Calculated properties

At the HSE06 level, AuPt2Zn (P4/mmm) shows a θ_D from elastic constants of 241.1 K.
According to r²SCAN + spin-orbit coupling, electrons in In₄CdP₄S (R3m, rhombohedral) has a thermopower at 600 K for a doping level of 1e+18 cm⁻³ of -287 μV/K and a thermopower at 600 K for a doping level of 1e+19 cm⁻³ of -121 μV/K.
According to GLLB-SC, SO2 (Aea2) (at 2 GPa) has a calculated band-gap energy of 4.18 eV.
At the BLYP level, SrCa3Zn2 (P4mm) shows a lowest zone-center optical phonon frequency (negative if imaginary) of 53.91 cm⁻¹.
At the r²SCAN + spin-orbit coupling level, KRbBr₂ (P4/mmm, tetragonal) shows a hole-band spin splitting of 0.00 meV, a linear-in-k valence-band spin-splitting parameter of 0.00 eV Å, a CB spin splitting of 0.00 meV and a spin-splitting strength α in the conduction band of 0.00 eV Å.
At the HSE06 + spin-orbit coupling level, holes in Ti₆Ba₂O₁₁N₂ (Cm, monoclinic) shows a thermopower at 600 K for a doping level of 1e+18 cm⁻³ of 732 μV/K, a thermopower at 600 K for a doping level of 1e+19 cm⁻³ of 534 μV/K, a thermopower at 600 K for a doping level of 1e+20 cm⁻³ of 335 μV/K and a thermopower at 600 K for a doping level of 1e+21 cm⁻³ of 131 μV/K.
At the GW (G0W0 from r²SCAN) level, La2OSeF2 (R-3m) shows a calculated min. direct gap of 5.52 eV, a QP weight at the VBM of 0.79, a quasiparticle renormalization factor Z at the CBM of 0.81, a calculated fundamental gap including spin–orbit effects of 4.36 eV and a calculated E_g^dir (with SOC) of 5.40 eV.
At the r²SCAN+rVV10 with HSE06 band edges level, the AlN(101̄0)/AgSbF₆(100) heterojunction shows a valence-band offset (film minus the substrate) of 2.04 eV and a conduction-band offset (film minus the substrate) of 4.34 eV.